Computed values

Crystal, Space group, Method, Result
WMoO4, P21/c, r2SCAN+U, maximum local magnetic moment 1.66 Bohr magnetons; magnetisation μ_0M 0.66 T; spin polarization ratio at the Fermi energy (absolute value) 100 %; energy by which FM order is favored over the best competing order 40 meV per magnetic atom
ZnPdSrBa, "R3m, no. 160", r²SCAN, volume 35.7 Å3/atom
ZnRh2Ca2, "Immm, no. 71", r²SCAN, shear modulus μ 30.4 GPa; modulus of elasticity 81.2 GPa; Poisson's coefficient ν 0.33; mass per unit volume 5.82 g cm⁻³; bulk modulus of elasticity 79.2 GPa; universal anisotropy index (5G_V/G_R + K_V/K_R − 6) 0.84
YB2C2, "P4/mbm, no. 127", r²SCAN, main component V_zz of the EFG tensor at C 1.88 ×10²¹ V/m²; C quadrupolar asymmetry parameter η_Q 0.19